NaPuAs2O7 (space group P1) by r2SCAN -> electron effective mass me* (6° off the b-axis) 18 m_0, electron effective mass me* at 11° to [101] 35 m_0
Ba1 S4 Y2 (space group Pnma, no. 62) by r2SCAN+rVV10 -> electron effective mass along [010] 0.32 m_0, electron effective mass along c 0.65 m_0, electron effective mass along [100] 1.1 m_0
C₁₅H₁₂MoN₂O₆ (space group P1̄, no. 2) by r2SCAN+rVV10 -> electron effective mass along [100] 13 m_0
Ge1 In1 S5 Ta1 (space group P1̄, no. 2) by r2SCAN -> electron effective mass me* (2° off the b-axis) 0.20 m_0, effective electron mass at 16° to the a direction 0.92 m_0, electron effective mass at 4° from the normal to the ab plane 4.5 m_0
CH6O8P2Pu (space group P21/c) by r2SCAN+rVV10 -> electron effective mass along a direction 10° from [001] 28 m_0
Ca2 Nb1 O6 Rh1 (space group P2₁/c, no. 14) by r2SCAN -> electron effective mass at 6° from the normal to the ab plane 0.48 m_0, electron effective mass along [010] 0.73 m_0, effective electron mass at 6° to the a direction 0.76 m_0
orthorhombic lutetium chromite by r2SCAN+U -> electron effective mass along [100] 1.4 m_0, electron effective mass along [010] 1.4 m_0, electron effective mass along c 1.4 m_0
Cl2 Cs6 F3 H1 (space group C2/m, no. 12) by r2SCAN+rVV10 -> electron effective mass along [010] 0.62 m_0, electron effective mass along a direction 10° from [001] 0.72 m_0, effective mass of conduction electrons along a direction inclined 10° to the reciprocal lattice vector a* 0.82 m_0